Computed values

Compound  Space group  Theory  Remark  Result
TaInSr2O6  Fm-3m  r2SCAN  -  cell volume V (Z = 4) 546.1 Å³
boron subphosphide (B6P)  R-3m  r2SCAN+rVV10  -  cell volume V (hexagonal axes) 365.4 Å³; number of atoms in the cell 42; volume per atom 8.700 Å³
Co10HfLa  Pmmm  r2SCAN  -  cell volume V (12 atoms) 164.6 Å³
BiSnCs2As  Ima2  r2SCAN  -  cell volume V (20 atoms) 917.0 Å³
Cu2MgSrSi2  C2/m  HSE06  -  cell volume V 221.9 Å³; number of atoms in the cell 12
PdMn2Nb3  P4/mmm  SevenNet-0 (machine-learned potential)  -  cell volume V (Z = 1) 92.28 Å³
TiCu2Ir  Fm-3m  SCAN  -  cell volume V (Z = 4) 207.6 Å³
ordered Ge0.75Si0.25  P3m1  PW91  -  cell volume V 183.1 Å³; number of atoms in the cell 8
CrTi2Mo3V6  Immm  PBEsol  -  cell volume V (Z = 2) 332.0 Å³; volume per atom 13.83 Å³
Ba4Rh  Cmmm  r2SCAN+rVV10  -  cell volume V 506.5 Å³; number of formula units Z 2
La4Pd5In  P4/mmm  SevenNet-l3i5 (machine-learned potential)  -  cell volume V (Z = 1) 236.0 Å³
CaB2C2  I4/mcm  r2SCAN  -  cell volume V 210.8 Å³; number of atoms in the cell 20
ZnPtYLa  Amm2  PET-MAD-S 1.6 (machine-learned potential)  -  cell volume V 195.2 Å³; number of formula units Z 2; volume per atom 24.40 Å³
GaFe6Ge  P4/mmm  WC  -  cell volume V (Z = 1) 93.19 Å³
FeCuSrB2  I-4m2  SevenNet-l3i5 (machine-learned potential)  -  cell volume V 145.3 Å³; number of formula units Z 2
palladium monotelluride (PdTe)  F-43m  r2SCAN  -  cell volume V 215.4 Å³; number of atoms in the cell 8; volume per atom 26.93 Å³
Eu2ReH7  Fmm2  r2SCAN  -  cell volume V (40 atoms) 466.4 Å³
Ag2Mn3Ir  Pm  HSE06  doubtful  cell volume V 97.91 Å³; number of formula units Z 1
HfZrCN  Cm  r2SCAN  -  cell volume V (Z = 4) 196.3 Å³
VMg2BiO6  Pnma  revPBE  -  cell volume V 567.2 Å³; number of atoms in the cell 40
Tl4GaAlSb6  Pm  PBE  -  cell volume V 430.2 Å³; number of formula units Z 1
tantalum arsenide (TaAs)  F-43m  PET-OMat-S (machine-learned potential)  -  cell volume V 195.6 Å³; number of atoms in the cell 8
SbAs3  R3m  LDA  -  cell volume V (hexagonal axes) 270.2 Å³; number of atoms in the cell 12
LiBiV2O7  C2  PET-OMAD-S (machine-learned potential)  -  cell volume V 302.3 Å³; number of atoms in the cell 22; volume per atom 13.74 Å³